Computed values

formula & space group & case & functional & remark & result \\
\hline
MgPdO3 & R3c & - & r2SCAN & - & field gradient Vzz (Mg) 0.84 ×10²¹ V/m²; field gradient's asymmetry (Mg) 0.00; quadrupole coupling size (Mg) 4.03 MHz; highest NQR line (Mg) 1.21 MHz; field gradient Vzz (O) 14.1 ×10²¹ V/m²; field gradient's asymmetry (O) 0.78 \\
SrLaF5 & P4/mmm & - & PBEsol & - & volume 14.1 Å³ per atom \\
Li$_{2}$PbO$_{3}$ & No. 36 & on the lattice of Li2GeO3 & PBEsol & doubtful & static dielectric constant 12.1 \\
Sr2AuBiO6 & C2/m & - & HSE06 & - & lattice constant a 11.39 Å; lattice constant b 5.563 Å; lattice constant c 5.183 Å \\
BiGaO$_{2}$S & No. 99 & - & r2SCAN & - & r2SCAN gap without the coupling 1.81 eV \\
Na$_{3}$AuC$_{4}$N$_{4}$ & No. 161 & - & evGW@r²SCAN & - & computed smallest direct gap 7.901 eV \\
Rb2TeOF4 & Cmcm & - & r2SCAN & - & distance to the next valence band 0.00 eV \\
B1 ZnO & - & -0.75% uniaxial strain along [001] & PET-OMat-S (machine-learned potential) & - & energy relative to the unstrained cell 0.204 meV/atom; uniaxial stress, positive in tension -0.813 GPa \\
BaLaCuTiO6 & Pmma & - & HSE06 & - & computed least direct gap 1.87 eV \\
Bi$_{2}$AlSe$_{4}$Br & No. 12 & - & HSE06 & - & computed band gap 1.88 eV \\
C$_{5}$H$_{5}$Br$_{2}$N & No. 29 & - & r²SCAN+rVV10 & - & energy above hull 233 meV/atom; cohesive energy 4.54 eV/atom; density 2.36 g/cm³ \\
TiCu3 & Pm-3m & on the lattice of TiPd3 & r2SCAN & - & mean distance to the nearest neighbour 2.753 Å; mean distance from the Cu site to its 12 nearest neighbours 2.753 Å \\
CaV4O6 & P21/m & - & r²SCAN+U shifted to the HSE06 gap & - & refractive index at 589 nm (at 17° from c) 0.34; refractive index at 589 nm (along b) 0.46; refractive index at 589 nm (at 33° from a) 2.29 \\
AsO2 & P-1 & at 600 K & r²SCAN+rVV10 & - & median speed (heat carriers along the best direction) 2.1 km/s; median lifetime (heat carriers along the best direction) 5.5 ps \\
LaPdGa5 & P4/mmm & - & PET-OMAD-S (machine-learned potential) & - & shear modulus (Hill average) 39.45 GPa; Young's modulus (Hill average) 101.4 GPa; elastic constant C11 141.9 GPa; elastic constant C12 31.07 GPa; elastic constant C13 56.78 GPa; elastic constant C33 136.3 GPa \\
ZrMnGe & No. 62 & - & r2SCAN & metallic, and in good metals electrons carry most of the heat & bulk over shear modulus 1.41; longitudinal sound speed 5.75 km/s; transverse sound speed 3.47 km/s; mean sound speed 3.84 km/s; Debye temperature 444 K; minimum lattice thermal conductivity 1.1 W/(m K) \\
InGeAsS & No. 156 & - & r²SCAN+rVV10 & - & energy above hull 56 meV/atom; cohesive energy 3.56 eV/atom; density 4.84 g/cm³ \\
La2ScSn2 & P4/mbm & - & r2SCAN & - & states at Fermi level with spin-orbit coupling 0.58 per eV per atom \\
Zn$_{4}$InAs$_{3}$ & No. 166 & - & r²SCAN with spin–orbit coupling & The undoped crystal's own electrons and holes change the coefficient by 10 μV/K or more up to 10²¹ per cm³ at 300 K, up to 10²¹ at 600 K and up to 10²¹ at 900 K, and the second set's often at heavier doping and lower temperature too. Those values, of which some even have their sign reversed, hang on the overlap, and on giving electrons and holes the same relaxation time. r2SCAN can close a real gap. HSE06 gives these bands no gap & undoped Seebeck coefficient (300 K) -6 μV/K; undoped Seebeck coefficient (600 K) -12 μV/K; undoped Seebeck coefficient (900 K) -17 μV/K \\
Y$_{4}$MgIn$_{2}$ & No. 166 & - & r2SCAN & - & quadrupole coupling size (In) 2.67 MHz; highest NQR line (In) 0.445 MHz \\
FeCo$_{3}$AlSi & No. 156 & - & r2SCAN & - & largest atomic moment 2.98 μB; magnetisation 1.06 T; size of the spin polarisation at Fermi level 100 %; lead of parallel spins over the best other order 84 meV per magnetic atom \\
SmRuAsO & No. 129 & - & r2SCAN & - & rms displacement at 298 K (Sm, c) 0.076 Å; rms displacement at 298 K (Sm, perpendicular to c) 0.071 Å; rms displacement at 298 K (Ru, c) 0.089 Å; rms displacement at 298 K (Ru, perpendicular to c) 0.063 Å; rms displacement at 298 K (As, c) 0.076 Å; rms displacement at 298 K (As, perpendicular to c) 0.074 Å \\
LaV$_{x}$Sc$_{1-x}$O$_{3}$ (x = 0.375) & No. 62 & random alloy & r²SCAN+U & - & mean nearest neighbour distances (V–O) 2.04 Å; mean nearest neighbour distances (Sc–O) 2.09 Å \\
GdCoGe$_{3}$ & No. 107 & - & optB86b-vdW+U+SOC & - & magnetic moment 1.40 μB per atom \\